{"compound": "Au4Sn2BiSb", "space_group": "F222", "method": "LDA", "remark": "doubtful: it includes the strain energy of another functional's geometry", "relative energy vs. I4/mmm ordering [meV/atom]": -4.332}
{"compound": "MgRu2B2", "space_group": "P4/mbm", "method": "r²SCAN", "absorption cross section per particle volume (C_abs/V) for a small sphere immersed in water, 400 to 700 nm [μm²/μm³]": 17, "absorption cross section per particle volume (C_abs/V) for a small sphere immersed in water, 700 to 1350 nm [μm²/μm³]": 4.1}
{"compound": "Sc2AgGe2", "space_group": "P4/mbm", "method": "r²SCAN", "imaginary part of the dielectric constant due to interband transitions at 0.5 eV": 36, "imaginary part of the dielectric constant due to interband transitions at 0.75 eV": 28, "imaginary part of the dielectric constant due to interband transitions at 1 eV": 20, "imaginary part of the dielectric constant due to interband transitions at 1.25 eV": 17, "imaginary part of the dielectric constant due to interband transitions at 1.5 eV": 17, "imaginary part of the dielectric constant due to interband transitions at 2 eV": 16}
{"compound": "HfFeRhSn", "space_group": "F-43m, no. 216", "method": "r2SCAN + spin-orbit coupling", "orbital magnetic moment of iron with spins along c [μB]": 0.048, "orbital magnetic moment of rhodium with spins along c [μB]": 0.021}
{"compound": "CaMgGe", "space_group": "Pnma, no. 62", "system": "T/K = 600", "method": "r²SCAN", "a-axis κ_ph within one 100 nm crystallite [W/m·K]": 1.9, "lattice thermal conductivity along the b axis within a single 100 nm grain [W/m·K]": 2.0, "κ_L along c in a single 100 nm grain [W/m·K]": 1.9}
{"compound": "HfTiSi4", "space_group": "F222, no. 22", "system": "(110) facet, d_slab = 8.4 Å", "method": "r²SCAN", "remark": "doubtful: it includes the strain energy of another functional's geometry", "surface energy [J/m2]": 2.23}
{"compound": "KBa2IO6", "space_group": "R-3, no. 148", "method": "r²SCAN", "theoretical E_g^dir (with SOC) [eV]": 3.92}
{"compound": "LiBaPuS3", "space_group": "P21/m", "method": "r2SCAN+rVV10", "enthalpy of formation [eV atom⁻¹]": -2.09}
{"compound": "HfNi9Ga2", "space_group": "P4/mmm, no. 123", "method": "r²SCAN", "mean Hf Bader volume [Å^3]": 11.7, "mean Ni Bader volume [Å^3]": 11.7, "mean Ga Bader volume [Å^3]": 11.1}
{"compound": "Rh2Ag", "space_group": "P-3m1, no. 164", "method": "RPA@r2SCAN", "enthalpy of formation [eV atom⁻¹]": 0.17}
{"compound": "stannic sulfide (SnS2)", "space_group": "R-3m, no. 166", "method": "r2SCAN+rVV10", "electron effective mass in the ab plane [mₑ]": 0.37, "conduction-band effective mass along c [mₑ]": 2.2}
{"compound": "HfTiInAl", "space_group": "I4/mmm, no. 139", "method": "HISS", "K_0 [GPa]": 114}